Compound, Symmetry, Functional, Result
PtCuAsO, "P4/nmm, no. 129", PBEsol, cell volume V (8 atoms) 131.4 Å³
M'-LuTaO4, P2/c, r2SCAN, cell volume V 143.5 Å³; number of atoms in the cell 12